Calculated properties

- LaNbSe₄ (space group P2/c): r2SCAN meta-GGA first-shell ⟨d⟩ at the Se site 2.548 Å